| Compound | Symmetry | System | Method | Result |
|---|---|---|---|---|
| Mo2SrBa3O9 | P-3m1, #164 | - | r2SCAN+U | DOS effective mass md* of the conduction band 2.1 m₀; CB effective density of states at 300 K 7.4e+19 per cm³; separation between the lowest conduction band and the next one of the same spin 0.00 eV; hole mass 5.8 m₀; mdh* 12 m₀; effective valence band density of states (300 K) 1e+21 per cm³ |
| FeLiSe2 | Cm, #8 | - | r2SCAN+rVV10 | site magnetic moment (max.) 3.49 Bohr magnetons; Js 0.00 T; energy advantage of parallel spin alignment over the best alternative arrangement -393 meV per magnetic atom |
| Al3PdSr2 | R-3m, #166 | - | r2SCAN meta-GGA | CIE 1976 lightness 84; CIE 1976 a* coordinate -1; b* value 9; C*ab 9 |
| BiSn2Sr | P4/mmm, #123 | - | r2SCAN+rVV10 | B0 46 GPa |
| Al4Cu2Fe | R-3m, #166 | - | r2SCAN meta-GGA | length of lattice vector a 4.080 Å; c-axis lattice parameter 19.74 Å; crystallographic density Dx 5.094 g/cc; average nearest-neighbor distance 2.444 Å; minimum distance between any two atoms 2.427 Å |
| Ba5Si2Te | I4/mcm | - | r2SCAN meta-GGA | Fermi-level DOS projected onto Ba 5d orbitals (per eV per Ba atom) 0.81; Fermi-level DOS projected onto Si 3p orbitals (per eV per Si atom) 0.18; Fermi-level DOS projected onto Te 5s orbitals (per eV per Te atom) 0.035; Fermi-level DOS projected onto Te 5p orbitals (per eV per Te atom) 0.037 |
| MnRb2I2Cl4 | I4/mmm, #139 | - | r2SCAN+U+rVV10 | effective valence band density of states (300 K) 3.4e+19 per cm³; energy separation to the next valence band of the same spin 0.16 eV; depth of the opposite-spin valence-band top below the VBM 0.11 eV |
| Ag2Pt3 | P-3m1, #164 | - | r2SCAN meta-GGA | V/N 15.9 Å3/atom |
| YAg3P2S8 | C2/c | electrons | HSE06 + spin-orbit coupling | Seebeck coefficient at 600 K and a carrier concentration of 1e+18 cm⁻³ -654 μV/K; Seebeck coefficient at 600 K and a carrier concentration of 1e+19 cm⁻³ -456 μV/K; Seebeck coefficient at 600 K and a carrier concentration of 1e+20 cm⁻³ -264 μV/K; Seebeck coefficient at 600 K and a carrier concentration of 1e+21 cm⁻³ -92 μV/K |
| Ga5Sc3O12 | Ia-3d | Sm atom occupying a Sc lattice site, under the most favorable growth conditions for the defect | r2SCAN with HSE06 band edges | formation energy (charge 0, Fermi level at VBM) -0.01 eV |
| PuLiKSe3 | Cmcm, #63 | - | r2SCAN+rVV10 | absolute value of the nuclear quadrupole coupling constant of lithium 0.046 MHz; max. NQR freq. (Li) 0.025 MHz |
| Sc3GeTe2 | Immm, #71 | cell parameters taken from Sc3SiTe2 | HSE06 hybrid DFT | lowest zone-centre optic mode frequency (negative when imaginary) 73.05 1/cm |